Compound & Symmetry & Method & Remark & Result \\
\hline
Co3SbAs2 & Pnma & r2SCAN+rVV10 & - & unit cell volume (Z = 4) 340.8 Å³; volume per atom 14.20 Å³ \\
tetragonal V$_2$MoSi & P4$_2$/mmc, tetragonal & r2SCAN & - & unit cell volume 107.3 Å³; number of formula units Z 2 \\
monoclinic ZrMnSb$_2$ & C2/m, monoclinic & r2SCAN & - & unit cell volume 379.5 Å³; number of atoms in the cell 16; volume per atom 23.72 Å³ \\
Fe7Ga4Al4 & P-43m & PBEsol & - & conventional cell volume (Z = 1) 182.1 Å³ \\
monoclinic Ga$_2$PSb & C2/m, monoclinic & PET-OMat-S (machine-learned potential) & - & unit cell volume 165.6 Å³; number of formula units Z 2; volume per atom 20.70 Å³ \\
trigonal H$_8$TiN$_2$F$_6$ & P$\bar{3}$m1, trigonal & rev-vdW-DF2 & - & volume of the conventional unit cell (17 atoms) 141.7 Å³; volume per atom 8.338 Å³ \\
Pt4AuZn3 & Fmmm & r2SCAN & - & conventional cell volume 474.4 Å³; number of atoms in the cell 32 \\
cubic ScPb$_2$TaS$_6$ & Fm$\bar{3}$m, cubic & SevenNet-l3i5 (machine-learned potential) & - & unit cell volume 949.1 Å³; number of formula units Z 4 \\
Hg5SSe2Te2 & R3m & r2SCAN+D3(BJ) & - & volume of the conventional unit cell (hexagonal axes) 917.2 Å³; number of atoms in the cell 30 \\
Ta3Nb3Pb2 & Pmm2 & MACE-MPA-0 (machine-learned potential) & - & cell volume V (8 atoms) 153.0 Å³ \\
HfTiO4 & P21 & PBEsol & - & cell volume V 126.0 Å³; number of atoms in the cell 12; volume per atom 10.50 Å³ \\
cubic NiPd$_7$ & Fm$\bar{3}$m, cubic & r2SCAN & - & cell volume 465.0 Å³; number of atoms in the cell 32 \\
FeNi15Al4 & P4/mmm & r2SCAN & - & volume of the unit cell 218.8 Å³; number of formula units Z 1 \\
ZrTa3Ge2 & Fmm2 & PET-OMAD-S (machine-learned potential) & - & cell volume V (Z = 4) 411.7 Å³; volume per atom 17.15 Å³ \\
orthorhombic YAlC & Cmcm, orthorhombic & r2SCAN & - & cell volume (Z = 4) 214.9 Å³ \\
monoclinic CsNaThO$_3$ & P2$_1$/m, monoclinic & r2SCAN & - & unit cell volume 258.2 Å³; number of formula units Z 2 \\
rhombohedral barium arsenate & R$\bar{3}$m, rhombohedral & r2SCAN & - & conventional cell volume (hexagonal axes) 616.6 Å³; number of atoms in the cell 39; volume per atom 15.81 Å³ \\
Nb4Co7Ga2Ge2 & Fmm2 & r2SCAN & - & unit cell volume 805.8 Å³; number of formula units Z 4 \\
clausthalite (lead selenide) & - & PBEsol & - & unit cell volume 227.0 Å³; number of atoms in the cell 8 \\
SbTeI & P3m1 & LDA & - & unit cell volume (3 atoms) 103.3 Å³ \\
monoclinic HfZr$_2$TiN$_4$ & C2, monoclinic & MACE-MPA-0 (machine-learned potential) & - & conventional cell volume 368.8 Å³; number of formula units Z 4 \\
monoclinic RbFeTi$_3$O$_8$ & Cm, monoclinic & r2SCAN+U & - & unit cell volume 310.7 Å³; number of formula units Z 2; volume per atom 11.95 Å³ \\
tetragonal Ba$_2$InO$_3$Br & P4/nmm, tetragonal & PBEsol+D3(BJ) & - & cell volume V 270.0 Å³; number of formula units Z 2 \\
monoclinic MnNi$_2$ & C2/m, monoclinic & PBEsol & not the ground state & conventional cell volume (Z = 4) 132.2 Å³; volume per atom 11.02 Å³ \\